DFT results

crystal & space group & method & result \\
\hline
monoclinic Cu2 Hg1 S2 Se2 Sn1 & C2, No. 5 & HSE06+D3 & unit-cell volume (16 atoms) 354.1 Å³ \\
trigonal Ni2 Pt1 Si6 & P$\bar{3}$m1, No. 164 & SevenNet-l3i5 (machine-learned potential) & unit cell volume 127.7 Å³; number of atoms in the cell 9 \\